## Cu8Cd4Sn3RuTe8Se8 (Imm2, #44)
r²SCAN+rVV10 results
total spin moment per formula unit: 0.00 μB

## ScGa2CrSe6 (P2_1/m, #11)
r²SCAN+rVV10 results
remark: the magnetic order is undecided
total spin moment per formula unit: 3.0 μB

## Ba2OsO6 (P-3m1, #164)
r2SCAN results
total spin moment per formula unit: 0.00 μB

## Ba3IrN3 (P6_3/m, #176)
r2SCAN results
total spin moment per formula unit: 0.00 μB

## Cu3V2FeO6 (C2/m)
PBE+U results
total spin moment per formula unit: 0.00 μB

## Hf5Si3B (P63/mcm)
r²SCAN+rVV10 results
total spin moment per formula unit: 0.00 μB

## Tl3Bi2Mn2Br13 (P1, #1)
r2SCAN results
total spin moment per formula unit: 0.00 μB

## GdPtP (P-6m2)
r2SCAN results
total spin moment per formula unit: 7.18 μB

## BaLaPt2 (Fm-3m)
PBE results
total spin moment per formula unit: 0.00 μB

## Gd2CuO4 (Cmce)
r2SCAN results
total spin moment per formula unit: 0.00 μB

## beta-hafnium oxide phosphate
r2SCAN results
total spin moment per formula unit: 0.00 μB

## CoPd3Zn4 (I4/mmm, #139)
r2SCAN results
total spin moment per formula unit: 0.00 μB

## Li2SnBr6 (P4_2/mnm, #136)
r2SCAN results
total spin moment per formula unit: 0.00 μB

## CoIrNi2Cu2 (C2/m, #12)
PBEsol results
remark: another spin order may be lower
total spin moment per formula unit: 2.81 μB

## Rb2MnI5Br (I4mm, #107)
r²SCAN+rVV10 results
remark: another spin order may be lower
total spin moment per formula unit: 3.13 μB

## ScNb2Pd (P4/mmm)
r2SCAN results
total spin moment per formula unit: 0.00 μB

## Cr3Ga (Fm-3m, #225)
r2SCAN results
total spin moment per formula unit: 2.97 μB

## Fe2PtNi (Pmmm, #47)
WC results
total spin moment per formula unit: 6.68 μB

## CsK2Zn3As3 (P63/mcm)
r²SCAN+rVV10 results
total spin moment per formula unit: 0.00 μB

## KTh2PaAs4 (R-3m, #166)
r2SCAN results
remark: the magnetic order is undecided
total spin moment per formula unit: 0.00 μB

## Ba2SrSc2O6 (I4/mmm, #139)
r2SCAN results
total spin moment per formula unit: 0.00 μB

## Sb2TeSe2 (P2_1/m, #11)
r²SCAN+rVV10 results
total spin moment per formula unit: 0.00 μB

## LaYSc2O6 (Pmc21)
PBE results
total spin moment per formula unit: 0.00 μB

## FeCoGa (P63/mmc)
r2SCAN results
total spin moment per formula unit: 3.90 μB

## Gd3NiSb3 (Imm2)
r2SCAN results
total spin moment per formula unit: 0.00 μB

## MnIr4 (I4/m, #87)
OFR2 results
remark: not the ground state
total spin moment per formula unit: 3.11 μB

## Fe5Ni6Ir (Immm, #71)
r2SCAN results
total spin moment per formula unit: 19.50 μB

## (NH4)2ThW6(HS3)2(S2)4S2Cl12 (P-1)
HSE06+D3 results
total spin moment per formula unit: 0.00 μB

## Al4Ti3SnTa2Nb2O24 (Pm)
r2SCAN results
total spin moment per formula unit: 0.00 μB

## Sc2ON (P4/mmm, #123)
r2SCAN results
total spin moment per formula unit: 0.00 μB

## TiZn8Si7Sb16 (I-4, #82)
HSEsol results
total spin moment per formula unit: 0.00 μB

## Mn2Fe5Zn (I4/mmm, #139)
PBEsol results
remark: doubtful; another spin order may be lower
total spin moment per formula unit: 6.76 μB